When the potassium manganese vanadium oxide KMnVO4 [I212121, No. 24] is calculated with a learned potential, harmonic, on a structure that the potential relaxed and DFT didn't, the MLIP ratio of the top to the bottom of the first phonon gap (1 if gapless) is 1.02, the zero-point energy from a machine-learned potential is 64.4 meV per atom and the vibrational entropy at 298 K from a machine-learning potential is 160.3 J/(mol K).

We ran a learned potential, harmonic, on a structure that the potential relaxed and DFT didn't on the tantalum nickel hydride Ta2NiH2 [I4cm, No. 108] (element: H) and found that its MLIP ratio of the top to the bottom of the first phonon gap (1 if gapless) is 4.36, its zero-point energy from a machine-learned potential is 107.0 meV per atom, its vibrational entropy at 298 K from a machine-learning potential is 108.0 J/(mol K), its H phonon band center (MLIP) is 1212 cm-1 and its 1D u_rms (H, 298 K, ML potential) is 0.129 angstrom.

When Pt4SiH2 [I4/mmm, No. 139] (element: H) is calculated with a learned potential, harmonic, on a structure that the potential relaxed and DFT didn't, the MLIP ratio of the top to the bottom of the first phonon gap (1 if gapless) is 1.39, the zero-point energy from a machine-learned potential is 50.8 meV per atom, the vibrational entropy at 298 K from a machine-learning potential is 191.1 J/(mol K), the H phonon band center (MLIP) is 524 cm-1 and the 1D u_rms (H, 298 K, ML potential) is 0.216 angstrom.

We ran a learned potential, harmonic, on a structure that the potential relaxed and DFT didn't on the calcium yttrium copper silicide Ca3Y6Cu5Si5 [P-6m2, No. 187] (element: Ca) and found that its MLIP ratio of the top to the bottom of the first phonon gap (1 if gapless) is 1.37, its zero-point energy from a machine-learned potential is 32.2 meV per atom, its vibrational entropy at 298 K from a machine-learning potential is 636 J/(mol K) and its Ca phonon band center (MLIP) is 107 cm-1.

We ran a learned potential, harmonic, on a structure that the potential relaxed and DFT didn't on the barium manganese oxide Ba4MnO5 [Pmmn, No. 59] and found that its MLIP ratio of the top to the bottom of the first phonon gap (1 if gapless) is 1, its zero-point energy from a machine-learned potential is 36.6 meV per atom and its vibrational entropy at 298 K from a machine-learning potential is 323 J/(mol K).

We ran a learned potential, harmonic, on a structure that the potential relaxed and DFT didn't on the rubidium lithium magnesium iodide RbLiMgI4 [I-4, No. 82] (element: Li) and found that its MLIP ratio of the top to the bottom of the first phonon gap (1 if gapless) is 1.21, its zero-point energy from a machine-learned potential is 21.2 meV per atom, its vibrational entropy at 298 K from a machine-learning potential is 340.9 J/(mol K), its Li phonon band center (MLIP) is 238 cm-1 and its 1D u_rms (Li, 298 K, ML potential) is 0.232 angstrom.

We ran a learned potential, harmonic, on a structure that the potential relaxed and DFT didn't on Hf6NiBe22 intermetallic [Fm-3m, No. 225] and found that its MLIP ratio of the top to the bottom of the first phonon gap (1 if gapless) is 1.09, its zero-point energy from a machine-learned potential is 73.3 meV per atom and its vibrational entropy at 298 K from a machine-learning potential is 493 J/(mol K).

When the barium scandium gallium oxide Ba2ScGaO5 [Imma, No. 74] is calculated with a learned potential, harmonic, on a structure that the potential relaxed and DFT didn't, the MLIP ratio of the top to the bottom of the first phonon gap (1 if gapless) is 1.03, the zero-point energy from a machine-learned potential is 55.7 meV per atom and the vibrational entropy at 298 K from a machine-learning potential is 213.3 J/(mol K).

When TiNbSn [Cmcm] (element: Sn) is calculated with a learned potential, harmonic, on a structure that the potential relaxed and DFT didn't, the MLIP ratio of the top to the bottom of the first phonon gap (1 if gapless) is 1, the zero-point energy from a machine-learned potential is 32.7 meV per atom, the vibrational entropy at 298 K from a machine-learning potential is 94.5 J/(mol K), the Sn phonon band center (MLIP) is 138 cm-1 and the 1D u_rms (Sn, 298 K, ML potential) is 0.071 angstrom.

We ran PET-MAD, harmonic (on a structure that the potential relaxed and DFT didn't) on W3Re intermetallic [Pm-3n, No. 223] and found that its MLIP ratio of the top to the bottom of the first phonon gap (1 if gapless) is 1, its zero-point energy from a machine-learned potential is 25.5 meV per atom, its vibrational entropy at 298 K from a machine-learning potential is 148.0 J/(mol K) and its constant-volume heat capacity CV at 298 K (MLIP, harmonic approximation) is 96.0 J/(mol K).

We ran a learned potential, harmonic, on a structure that the potential relaxed and DFT didn't on Y2IClO6 [P1] (element: I) and found that its MLIP ratio of the top to the bottom of the first phonon gap (1 if gapless) is 1.05, its zero-point energy from a machine-learned potential is 67.4 meV per atom, its vibrational entropy at 298 K from a machine-learning potential is 206 J/(mol K) and its I phonon band center (MLIP) is 293 cm-1.

When the titanium oxide Ti3O [P6322, No. 182] is calculated with a learned potential, harmonic, on a structure that the potential relaxed and DFT didn't, the MLIP ratio of the top to the bottom of the first phonon gap (1 if gapless) is 1.26, the zero-point energy from a machine-learned potential is 56.5 meV per atom and the vibrational entropy at 298 K from a machine-learning potential is 82.0 J/(mol K).

We ran a learned potential, harmonic, on a structure that the potential relaxed and DFT didn't on Li2GeSiO5 [Cm, No. 8] and found that its MLIP ratio of the top to the bottom of the first phonon gap (1 if gapless) is 1.04, its zero-point energy from a machine-learned potential is 87.5 meV per atom and its vibrational entropy at 298 K from a machine-learning potential is 146.7 J/(mol K).

We ran a learned potential, harmonic, on a structure that the potential relaxed and DFT didn't on GdFeO3-type RhBiO3 and found that its MLIP ratio of the top to the bottom of the first phonon gap (1 if gapless) is 1, its zero-point energy from a machine-learned potential is 59.2 meV per atom and its vibrational entropy at 298 K from a machine-learning potential is 112.5 J/(mol K).

When CuK4O2Br [Cmmm, No. 65] is calculated with a learned potential, harmonic, on a structure that the potential relaxed and DFT didn't, the MLIP ratio of the top to the bottom of the first phonon gap (1 if gapless) is 1.86, the zero-point energy from a machine-learned potential is 32.6 meV per atom and the vibrational entropy at 298 K from a machine-learning potential is 287.2 J/(mol K).

In experiments on Li2WO4 (hexagonal, R-3), the standard entropy is 113 J/(mol K) (298 K). When lithium tungstate (Li2WO4) [C2/c, No. 15] is calculated with a learned potential, harmonic, on a structure that the potential relaxed and DFT didn't, the MLIP ratio of the top to the bottom of the first phonon gap (1 if gapless) is 1.07, the zero-point energy from a machine-learned potential is 74.6 meV per atom and the vibrational entropy at 298 K from a machine-learning potential is 121.8 J/(mol K).

When Sr6In4Pb intermetallic [P4/mmm, No. 123] is calculated with a learned potential, harmonic, on a structure that the potential relaxed and DFT didn't, the MLIP ratio of the top to the bottom of the first phonon gap (1 if gapless) is 1, the zero-point energy from a machine-learned potential is 15.7 meV per atom and the vibrational entropy at 298 K from a machine-learning potential is 547 J/(mol K).

When the lithium palladium platinum hydride Li4PdPt3H4 [P4/mmm, No. 123] (element: H) is calculated with a learned potential, harmonic, on a structure that the potential relaxed and DFT didn't, the MLIP ratio of the top to the bottom of the first phonon gap (1 if gapless) is 1.75, the zero-point energy from a machine-learned potential is 94.0 meV per atom, the vibrational entropy at 298 K from a machine-learning potential is 224 J/(mol K), the H phonon band center (MLIP) is 1011 cm-1 and the 1D u_rms (H, 298 K, ML potential) is 0.147 angstrom.

When GaAg2Te2Br [I-4m2, No. 119] (element: Ag) is calculated with a learned potential, harmonic, on a structure that the potential relaxed and DFT didn't, the MLIP ratio of the top to the bottom of the first phonon gap (1 if gapless) is 1.12, the zero-point energy from a machine-learned potential is 20.1 meV per atom, the vibrational entropy at 298 K from a machine-learning potential is 284.4 J/(mol K), the Ag phonon band center (MLIP) is 76 cm-1 and the 1D u_rms (Ag, 298 K, ML potential) is 0.224 angstrom.

We ran PET-MAD, harmonic (on a structure that the potential relaxed and DFT didn't) on Ag4BaTe3 [P4/mmm] (element: Ba) and found that its MLIP ratio of the top to the bottom of the first phonon gap (1 if gapless) is 1, its zero-point energy from a machine-learned potential is 13.9 meV per atom, its vibrational entropy at 298 K from a machine-learning potential is 427.2 J/(mol K), its constant-volume heat capacity CV at 298 K (MLIP, harmonic approximation) is 196.8 J/(mol K), its Ba phonon band center (MLIP) is 67 cm-1 and its 1D u_rms (Ba, 298 K, ML potential) is 0.137 angstrom.

When the rubidium platinum thallium telluride RbPtTl4Te2 [P4/mmm, No. 123] (element: Rb) is calculated with PET-MAD, harmonic (on a structure that the potential relaxed and DFT didn't), the MLIP ratio of the top to the bottom of the first phonon gap (1 if gapless) is 1, the zero-point energy from a machine-learned potential is 12.7 meV per atom, the vibrational entropy at 298 K from a machine-learning potential is 444.0 J/(mol K), the constant-volume heat capacity CV at 298 K (MLIP, harmonic approximation) is 197.6 J/(mol K), the Rb phonon band center (MLIP) is 48 cm-1 and the 1D u_rms (Rb, 298 K, ML potential) is 0.210 angstrom.

In the lab, AgF (Fm-3m) shows a standard entropy of 20 cal/(mol K) (298 K) and a heat capacity of 51.92 J/(mol K) (298 K). When silver fluoride (AgF) [C2/c, No. 15] is calculated with PET-MAD, harmonic (on a structure that the potential relaxed and DFT didn't), the MLIP ratio of the top to the bottom of the first phonon gap (1 if gapless) is 1, the zero-point energy from a machine-learned potential is 26.7 meV per atom, the vibrational entropy at 298 K from a machine-learning potential is 79.4 J/(mol K) and the constant-volume heat capacity CV at 298 K (MLIP, harmonic approximation) is 47.4 J/(mol K).

When Zr6OsPb2 intermetallic [P-62m, No. 189] (element: Os) is calculated with a learned potential, harmonic, on a structure that the potential relaxed and DFT didn't, the MLIP ratio of the top to the bottom of the first phonon gap (1 if gapless) is 1.04, the zero-point energy from a machine-learned potential is 23.8 meV per atom, the vibrational entropy at 298 K from a machine-learning potential is 359.1 J/(mol K), the Os phonon band center (MLIP) is 91 cm-1 and the 1D u_rms (Os, 298 K, ML potential) is 0.105 angstrom.

When CsF (Fm-3m) is measured, the standard entropy is 92.8 J/(mol K) (298 K). We ran a learned potential, harmonic, on a structure that the potential relaxed and DFT didn't on CsF [P63/mmc] and found that its MLIP ratio of the top to the bottom of the first phonon gap (1 if gapless) is 1.08, its zero-point energy from a machine-learned potential is 20.5 meV per atom and its vibrational entropy at 298 K from a machine-learning potential is 90.0 J/(mol K).

When the rubidium potassium oxide RbK5O3 [R-3m, No. 166] is calculated with PET-MAD, harmonic (on a structure that the potential relaxed and DFT didn't), the MLIP ratio of the top to the bottom of the first phonon gap (1 if gapless) is 1, the zero-point energy from a machine-learned potential is 29.3 meV per atom, the vibrational entropy at 298 K from a machine-learning potential is 318.6 J/(mol K) and the constant-volume heat capacity CV at 298 K (MLIP, harmonic approximation) is 212.4 J/(mol K).

When CsMgH3 [Pm-3m] is calculated with a learned potential, harmonic, on a structure that the potential relaxed and DFT didn't, the MLIP ratio of the top to the bottom of the first phonon gap (1 if gapless) is 1.74, the zero-point energy from a machine-learned potential is 101.5 meV per atom and the vibrational entropy at 298 K from a machine-learning potential is 83.5 J/(mol K).

When BaTl4 intermetallic [I4/mmm, No. 139] (element: Ba) is calculated with PET-MAD, harmonic (on a structure that the potential relaxed and DFT didn't), the MLIP ratio of the top to the bottom of the first phonon gap (1 if gapless) is 1.12, the zero-point energy from a machine-learned potential is 11.0 meV per atom, the vibrational entropy at 298 K from a machine-learning potential is 300.0 J/(mol K), the constant-volume heat capacity CV at 298 K (MLIP, harmonic approximation) is 123.5 J/(mol K), the Ba phonon band center (MLIP) is 49 cm-1 and the 1D u_rms (Ba, 298 K, ML potential) is 0.181 angstrom.

We ran PET-MAD, harmonic, on a structure that the potential relaxed and DFT didn't on the thallium cadmium telluride Tl2Cd2Te3 [Cmc21, No. 36] and found that its MLIP ratio of the top to the bottom of the first phonon gap (1 if gapless) is 1, its zero-point energy from a machine-learned potential is 14.3 meV per atom and its vibrational entropy at 298 K from a machine-learning potential is 378.0 J/(mol K).

When Na2BeF4 [C2/c] is calculated with a learned potential, harmonic, on a structure that the potential relaxed and DFT didn't, the MLIP ratio of the top to the bottom of the first phonon gap (1 if gapless) is 1.11, the zero-point energy from a machine-learned potential is 61.2 meV per atom and the vibrational entropy at 298 K from a machine-learning potential is 163.8 J/(mol K).

When ordered Hf0.5Ti0.5N [R-3m, No. 166] is calculated with a learned potential, harmonic, on a structure that the potential relaxed and DFT didn't, the MLIP ratio of the top to the bottom of the first phonon gap (1 if gapless) is 1.74, the zero-point energy from a machine-learned potential is 67.7 meV per atom and the vibrational entropy at 298 K from a machine-learning potential is 37.0 J/(mol K).

We ran PET-MAD, harmonic (on a structure that the potential relaxed and DFT didn't) on the rubidium cadmium indium arsenide Rb2CdIn4As [P4mm, No. 99] and found that its MLIP ratio of the top to the bottom of the first phonon gap (1 if gapless) is 1.1, its zero-point energy from a machine-learned potential is 16.1 meV per atom, its vibrational entropy at 298 K from a machine-learning potential is 395.2 J/(mol K) and its constant-volume heat capacity CV at 298 K (MLIP, harmonic approximation) is 196.0 J/(mol K).

When the thorium technetium ruthenium boride ThTc2Ru2B4 [P42, No. 77] (element: Th) is calculated with PET-MAD, harmonic (on a structure that the potential relaxed and DFT didn't), the MLIP ratio of the top to the bottom of the first phonon gap (1 if gapless) is 1.22, the zero-point energy from a machine-learned potential is 57.5 meV per atom, the vibrational entropy at 298 K from a machine-learning potential is 207.9 J/(mol K), the constant-volume heat capacity CV at 298 K (MLIP, harmonic approximation) is 181.8 J/(mol K), the Th phonon band center (MLIP) is 91 cm-1 and the 1D u_rms (Th, 298 K, ML potential) is 0.074 angstrom.